DFT results

S0.35Si0.33Ge0.32 glass | r²SCAN+rVV10 (remark: a learned potential made the glass) | high-frequency dielectric constant ε_∞: 9.65 | static dielectric constant: 13.0
Cu2CaO2 (space group I41/amd, No. 141) | r2SCAN | static relative permittivity: 22
Al2NiSi (space group Pnma, No. 62) | r2SCAN | Ni 3d orbital occupancy per atom: 8.9 | normalized first moment of the occupied Ni 3d projected density of states about E_F: -3.16 eV | Al 3p orbital occupancy per atom: 2.2 | normalized first moment of the occupied Al 3p projected density of states about E_F: -5.11 eV | Si 3p orbital occupancy per atom: 2.9 | normalized first moment of the occupied Si 3p projected density of states about E_F: -4.35 eV
Au2BaF8 (space group I-4, No. 82) | HSE06 | calculated energy gap: 4.8 eV
VGdO4 (space group I41/amd, No. 141), Gd diffusion via vacancies, ion charge: 3, path: the easiest | HSE06 on a learned potential's paths | migration barrier: 2.37 eV
TiPdGe (space group Pnma), (100) surface, ending in Ti over Pd | r2SCAN | surface formation energy: 2.0 J m-2
Al3GdC3 (space group P63/mmc, No. 194) | HSE06 | calculated energy gap: 0.0 eV
PbLi2Cs2Br6 (space group C2/m, No. 12) | r²SCAN+rVV10 | Cs 5p orbital occupancy per atom: 6.0 | occupied Cs 5p band center relative to the valence band maximum: -6.99 eV | Pb 6s orbital occupancy per atom: 2.0 | occupied Pb 6s band center relative to the valence band maximum: -6.21 eV | Pb 6p orbital occupancy per atom: 1.4 | Br 4p orbital occupancy per atom: 5.7